1. C₄H₁₄N₂O₁₀S₂V [P1̄, triclinic]: r²SCAN+U+rVV10 nearest neighbours (H–O) 0.99 Å, nearest neighbours (N–H) 1.03 Å, nearest neighbours (H–C) 1.08 Å, nearest neighbours (O–S) 1.45 Å, nearest neighbours (V–O) 1.58 Å
2. Sc₄MgZn₅ [P4/mmm, tetragonal], spin-orbit: if heavy: anisotropic Eliashberg theory in r²SCAN superconducting temperature by anisotropic Eliashberg theory in r2SCAN, with any correction for spin-orbit coupling 0.0 K
3. Sr₅Ti₃Si₁₆N₂₈ [P4̄3m, cubic]: r2SCAN net magnetic moment 0.04 μB/atom
4. CrPS4 [C2/m]: r2SCAN mean spins with what they induce (Cr) 2.77 μB
5. MgZnSe₂ [I4̄2d, tetragonal], n-type carriers: HSE06 + spin-orbit coupling Seebeck coefficient at 600 K (doping 1e+18 per cm³) -362 μV/K, Seebeck coefficient at 600 K (doping 1e+19 per cm³) -177 μV/K, Seebeck coefficient at 600 K (doping 1e+20 per cm³) -54 μV/K
6. TaSn₂ [I4/mcm, tetragonal]: vdW-DF-cx density of states within about 0.4 eV of the Fermi level 0.571 states/eV per atom
7. wurtzite-derived Zn₂PN₃, +2% [100] uniaxial strain, lateral dimensions fixed: r2SCAN (remark: without LO-TO splitting) highest zone-center phonon frequency 967 cm-1
8. MgPd₂PtO₆ [Cmmm, orthorhombic], V_O defect, frac. coords [0.21, 0.37, 0], Wyckoff 8p: r²SCAN with HSE06 band edges zero phonon line (electron capture at charge 0) 0.33 eV, relaxation energy (electron capture at charge 0) 0.11 eV, mean phonon energy (electron capture at charge 0) 41 meV, lower bound on the Huang Rhys factor (electron capture at charge 0) 2.8, classical barrier to nonradiative capture (electron capture at charge 0) 0.10 eV, emission peak if radiative (electron capture at charge 0) 0.21 eV
9. Ge₀.₃₁₂₅Si₀.₆₈₇₅–Ge₀.₄₆₈₇₅Si₀.₅₃₁₂₅ heterointerface, (001) orientation, at the in-plane lattice constant of Si: HSE06 + spin-orbit coupling electron barrier from the first layer into the second 0.0645 eV, hole barrier from the first layer into the second -0.161 eV, theoretical first layer's gap 0.896 eV, theoretical second layer's gap 0.799 eV
10. PdTeSe [P3m1, trigonal]: r²SCAN+rVV10 volume 22.0 Å³/atom
11. TaAs(101) grown on Y₂S₃(101̄): r²SCAN+rVV10 (remark: this method failed a lab check: work of separation) work of separation 0.89 J/m²
12. C₈H₈BF₂LiN₂O₄(110) slab [P2₁/m, monoclinic], H (out of COH) termination above 2 H (out of COH₃), N (out of NF), C, F, C, CH (out of CH₂), CH₂, C, BO (out of BOF) and C, from the bulk band edges: HSE06 surface electron affinity 2.87 eV